DFT-r2SCAN predicts that Al<sub>5</sub>CoLa (space group P4/mmm, no. 123) has an Al 3p electron count per atom (filled states) of 2.0 and an Al 3p-band center vs. E<sub>F</sub> (occupied states) of -3.10 eV. DFT-r2SCAN gives VAs (space group Cmcm) a V 3d electron count per atom (filled states) of 4.0, a V 3d-band center vs. E<sub>F</sub> (occupied states) of -2.21 eV, an As 4s electron count per atom (filled states) of 1.6, an As 4s-band center vs. E<sub>F</sub> (occupied states) of -12.07 eV, an As 4p electron count per atom (filled states) of 3.6 and an As 4p-band center vs. E<sub>F</sub> (occupied states) of -4.44 eV. DFT-r2SCAN gives RuSm<sub>3</sub> (space group Pnma, no. 62) a Sm 5d electron count per atom (filled states) of 2.1, a Sm 5d-band center vs. E<sub>F</sub> (occupied states) of -1.60 eV, a Ru 4d electron count per atom (filled states) of 7.5 and a Ru 4d-band center vs. E<sub>F</sub> (occupied states) of -2.02 eV. DFT-r2SCAN gives SnIn<sub>8</sub>Ag<sub>2</sub> (space group P-1, no. 2) an Ag 4d electron count per atom (filled states) of 9.7, an Ag 4d-band center vs. E<sub>F</sub> (occupied states) of -5.44 eV, an In 5s electron count per atom (filled states) of 1.3, an In 5s-band center vs. E<sub>F</sub> (occupied states) of -4.92 eV, an In 5p electron count per atom (filled states) of 1.8 and an In 5p-band center vs. E<sub>F</sub> (occupied states) of -3.38 eV. DFT-r2SCAN predicts that In₈RhU₂ (space group P4/mmm) has an In 5s electron count per atom (filled states) of 1.0, an In 5s-band center vs. E<sub>F</sub> (occupied states) of -5.65 eV, an In 5p electron count per atom (filled states) of 1.8 and an In 5p-band center vs. E<sub>F</sub> (occupied states) of -3.05 eV. r2SCAN+rVV10 predicts that Zn₃AsICl₂ (space group Pm) has a Zn 3d electron count per atom (filled states) of 10, an occupied Zn 3d band centre relative to the VBM of -6.92 eV, an As 4s electron count per atom (filled states) of 1.8, an occupied As 4s band centre relative to the VBM of -10.56 eV, an As 4p electron count per atom (filled states) of 4.6 and an occupied As 4p band centre relative to the VBM of -2.05 eV. DFT-r2SCAN predicts that ordered Ba<sub>0.5</sub>Ca<sub>0.5</sub>Pd<sub>2</sub> (space group F-43m, no. 216) has a Ba 5p electron count per atom (filled states) of 5.9, a Ba 5p-band center vs. E<sub>F</sub> (occupied states) of -13.71 eV, a Pd 4d electron count per atom (filled states) of 9.5 and a Pd 4d-band center vs. E<sub>F</sub> (occupied states) of -2.79 eV. DFT-r2SCAN gives IrLa<sub>3</sub>Si<sub>3</sub> (space group C2/m, no. 12) a La 5d electron count per atom (filled states) of 2.2, a La 5d-band center vs. E<sub>F</sub> (occupied states) of -2.13 eV, a La 4f electron count per atom (filled states) of 0.2, a La 4f-band center vs. E<sub>F</sub> (occupied states) of -1.68 eV, an Ir 5d electron count per atom (filled states) of 8.0 and an Ir 5d-band center vs. E<sub>F</sub> (occupied states) of -2.95 eV. DFT-r2SCAN predicts that InZnCu<sub>2</sub>S<sub>4</sub> (space group I-42m, no. 121) has an In 5p electron count per atom (filled states) of 1.6, a S 3p electron count per atom (filled states) of 4.9 and a S 3p-band center vs. E<sub>F</sub> (occupied states) of -3.41 eV. DFT-r2SCAN predicts that CeNa<sub>2</sub>Rb<sub>2</sub>O<sub>4</sub> (space group C2/m, no. 12) has a Rb 4p electron count per atom (filled states) of 5.9, an occupied Rb 4p band centre relative to the VBM of -10.10 eV, a Ce 5d electron count per atom (filled states) of 1.5, an occupied Ce 5d band centre relative to the VBM of -1.61 eV, a Ce 4f electron count per atom (filled states) of 0.9 and an occupied Ce 4f band centre relative to the VBM of -0.48 eV. r2SCAN+rVV10 gives YGdCBr<sub>2</sub> (space group P3m1, no. 156) a Gd 5d electron count per atom (filled states) of 1.9, a Gd 4f electron count per atom (filled states) of 7.1, an occupied Gd 4f band centre relative to the VBM of -3.91 eV, an Y 4d electron count per atom (filled states) of 1.8, a C 2p electron count per atom (filled states) of 3.4 and an occupied C 2p band centre relative to the VBM of -0.58 eV. DFT-r2SCAN gives Y2Ni2Cu3 (space group C2/m) an Y 4d electron count per atom (filled states) of 2.3, an Y 4d-band center vs. E<sub>F</sub> (occupied states) of -2.47 eV, a Ni 3d electron count per atom (filled states) of 8.9, a Ni 3d-band center vs. E<sub>F</sub> (occupied states) of -1.60 eV, a Cu 3d electron count per atom (filled states) of 9.7 and a Cu 3d-band center vs. E<sub>F</sub> (occupied states) of -3.30 eV. DFT-r2SCAN gives V<sub>2</sub>SiC (space group P6<sub>3</sub>/mmc, no. 194) a V 3d electron count per atom (filled states) of 4.0, a V 3d-band center vs. E<sub>F</sub> (occupied states) of -2.95 eV, a Si 3p electron count per atom (filled states) of 2.8, a Si 3p-band center vs. E<sub>F</sub> (occupied states) of -4.11 eV, a C 2p electron count per atom (filled states) of 3.3 and a C 2p-band center vs. E<sub>F</sub> (occupied states) of -4.74 eV. r2SCAN+U gives RhCu<sub>3</sub>Ba<sub>2</sub>F<sub>12</sub> (space group R-3m, no. 166) a F 2p electron count per atom (filled states) of 5.6 and a F 2p-band center vs. E<sub>F</sub> (occupied states) of -5.29 eV. DFT-r2SCAN gives LaPdIn (space group Pnma) a La 5d electron count per atom (filled states) of 2.1, a La 5d-band center vs. E<sub>F</sub> (occupied states) of -2.43 eV, a La 4f electron count per atom (filled states) of 0.2, a La 4f-band center vs. E<sub>F</sub> (occupied states) of -1.93 eV, a Pd 4d electron count per atom (filled states) of 9.2 and a Pd 4d-band center vs. E<sub>F</sub> (occupied states) of -3.49 eV. r2SCAN+rVV10 predicts that Sm<sub>2</sub>LaTl<sub>3</sub>Te<sub>6</sub> (space group C2/m, no. 12) has a Tl 6s electron count per atom (filled states) of 1.9, an occupied Tl 6s band centre relative to the VBM of -5.20 eV, a Tl 6p electron count per atom (filled states) of 1.0, a La 5d electron count per atom (filled states) of 1.8, a La 4f electron count per atom (filled states) of 0.2 and an occupied La 4f band centre relative to the VBM of -1.76 eV. r2SCAN+rVV10 predicts that Rb6AuBr5 (space group C2/m) has a Rb 4p electron count per atom (filled states) of 6.0, an occupied Rb 4p band centre relative to the VBM of -9.55 eV, an Au 5d electron count per atom (filled states) of 10, an occupied Au 5d band centre relative to the VBM of -0.85 eV, a Br 4p electron count per atom (filled states) of 5.8 and an occupied Br 4p band centre relative to the VBM of -1.23 eV. r2SCAN+U gives V<sub>3</sub>GaZn<sub>2</sub>O<sub>8</sub> (space group R-3, no. 148) a Zn 3d electron count per atom (filled states) of 9.9, an occupied Zn 3d band centre relative to the VBM of -5.84 eV, a Ga 4s electron count per atom (filled states) of 0.5, an occupied Ga 4s band centre relative to the VBM of -7.14 eV, a Ga 4p electron count per atom (filled states) of 0.7 and an occupied Ga 4p band centre relative to the VBM of -5.62 eV. r2SCAN+rVV10 gives Ba<sub>3</sub>Ge<sub>2</sub>P<sub>4</sub> (space group C2/c, no. 15) a Ba 5p electron count per atom (filled states) of 6.0, an occupied Ba 5p band centre relative to the VBM of -13.18 eV, a Ge 4s electron count per atom (filled states) of 1.3, an occupied Ge 4s band centre relative to the VBM of -9.25 eV, a Ge 4p electron count per atom (filled states) of 2.6 and a P 3p electron count per atom (filled states) of 4.3. DFT-r2SCAN predicts that TlAg2CaF8 (space group P2/m) has a Tl 6s electron count per atom (filled states) of 0.7, a Tl 6s-band center vs. E<sub>F</sub> (occupied states) of -6.76 eV, a Tl 6p electron count per atom (filled states) of 0.5, a Tl 6p-band center vs. E<sub>F</sub> (occupied states) of -4.77 eV, an Ag 4d electron count per atom (filled states) of 9.6 and an Ag 4d-band center vs. E<sub>F</sub> (occupied states) of -1.70 eV. DFT-r2SCAN gives Sn<sub>2</sub>Nb<sub>5</sub>Ti (space group P-4m2, no. 115) a Ti 3d electron count per atom (filled states) of 2.8, a Ti 3d-band center vs. E<sub>F</sub> (occupied states) of -1.29 eV, a Nb 4d electron count per atom (filled states) of 4.3, a Nb 4d-band center vs. E<sub>F</sub> (occupied states) of -1.77 eV, a Sn 5s electron count per atom (filled states) of 1.2 and a Sn 5s-band center vs. E<sub>F</sub> (occupied states) of -8.31 eV. DFT-r2SCAN gives Au7Zn2Ga2 (space group Imm2) a Ga 4p electron count per atom (filled states) of 2.6 and a Ga 4p-band center vs. E<sub>F</sub> (occupied states) of -4.29 eV. DFT-r2SCAN predicts that Cu5Zn7In (space group Imm2) has an In 5p electron count per atom (filled states) of 3.2 and an In 5p-band center vs. E<sub>F</sub> (occupied states) of -3.67 eV. DFT-r2SCAN gives ZnRhZrSc (space group F-43m, no. 216) a Zn 3d electron count per atom (filled states) of 9.9 and a Zn 3d-band center vs. E<sub>F</sub> (occupied states) of -7.50 eV. DFT-r2SCAN gives AlZnAu<sub>2</sub> (space group Cm, no. 8) an Au 5d electron count per atom (filled states) of 9.7, an Au 5d-band center vs. E<sub>F</sub> (occupied states) of -5.55 eV, a Zn 3d electron count per atom (filled states) of 10, a Zn 3d-band center vs. E<sub>F</sub> (occupied states) of -7.97 eV, an Al 3p electron count per atom (filled states) of 2.7 and an Al 3p-band center vs. E<sub>F</sub> (occupied states) of -4.62 eV. r2SCAN+U+rVV10 gives IrCu<sub>5</sub>Cl<sub>12</sub> (space group C2/m, no. 12) a Cu 3d electron count per atom (filled states) of 9.5, a Cu 3d-band center vs. E<sub>F</sub> (occupied states) of -3.85 eV, an Ir 5d electron count per atom (filled states) of 7.4, an Ir 5d-band center vs. E<sub>F</sub> (occupied states) of -2.91 eV, a Cl 3p electron count per atom (filled states) of 5.4 and a Cl 3p-band center vs. E<sub>F</sub> (occupied states) of -3.73 eV. DFT-r2SCAN predicts that Rh<sub>4</sub>TiY<sub>2</sub>As<sub>3</sub> (space group P-4m2, no. 115) has an Y 4d electron count per atom (filled states) of 2.1, an Y 4d-band center vs. E<sub>F</sub> (occupied states) of -2.74 eV, a Ti 3d electron count per atom (filled states) of 2.8, a Ti 3d-band center vs. E<sub>F</sub> (occupied states) of -2.26 eV, a Rh 4d electron count per atom (filled states) of 8.3 and a Rh 4d-band center vs. E<sub>F</sub> (occupied states) of -3.03 eV. r2SCAN+rVV10 gives YAgNa<sub>2</sub>I<sub>6</sub> (space group R3, no. 146) an Ag 4d electron count per atom (filled states) of 9.9, an occupied Ag 4d band centre relative to the VBM of -2.39 eV, an Y 4d electron count per atom (filled states) of 1.7, an I 5p electron count per atom (filled states) of 5.5 and an occupied I 5p band centre relative to the VBM of -1.35 eV. r2SCAN+rVV10 predicts that UHgTlCl<sub>6</sub> (space group P-31c, no. 163) has a Tl 6s electron count per atom (filled states) of 2.0, an occupied Tl 6s band centre relative to the VBM of -4.32 eV, a Tl 6p electron count per atom (filled states) of 0.6, a Hg 5d electron count per atom (filled states) of 10, an occupied Hg 5d band centre relative to the VBM of -4.29 eV and a U 6d electron count per atom (filled states) of 2.4. DFT-r2SCAN predicts that Zn<sub>4</sub>CuMn (space group P4/mmm, no. 123) has a Mn 3d electron count per atom (filled states) of 5.8, a Mn 3d-band center vs. E<sub>F</sub> (occupied states) of -3.17 eV, a Cu 3d electron count per atom (filled states) of 9.8, a Cu 3d-band center vs. E<sub>F</sub> (occupied states) of -3.52 eV, a Zn 3d electron count per atom (filled states) of 10 and a Zn 3d-band center vs. E<sub>F</sub> (occupied states) of -7.88 eV. r2SCAN+rVV10 predicts that Bi₂TmK₃S₆ (space group C2/m) has a S 3p electron count per atom (filled states) of 4.9 and an occupied S 3p band centre relative to the VBM of -1.75 eV. DFT-r2SCAN gives Sr2Pd3CuGa4 (space group P-4m2) a Pd 4d electron count per atom (filled states) of 9.4, a Pd 4d-band center vs. E<sub>F</sub> (occupied states) of -3.39 eV, a Cu 3d electron count per atom (filled states) of 9.7, a Cu 3d-band center vs. E<sub>F</sub> (occupied states) of -3.15 eV, a Ga 4s electron count per atom (filled states) of 1.4 and a Ga 4s-band center vs. E<sub>F</sub> (occupied states) of -6.36 eV.